DFT results

Crystal	Space group	Method	Result
CsZn2F5	I41md, #109	PBE	cell volume (32 atoms) 585.0 Å³; volume per atom 18.28 Å³
Sc4NiRu3	P4/mmm	r²SCAN	volume of the conventional unit cell (8 atoms) 128.8 Å³
Cu2InGaS4	I-42m, #121	r²SCAN	cell volume V (16 atoms) 317.1 Å³; volume per atom 19.82 Å³
La4CoBiSb	Amm2, #38	PBEsol	conventional cell volume 403.5 Å³; number of formula units Z 2; volume per atom 28.82 Å³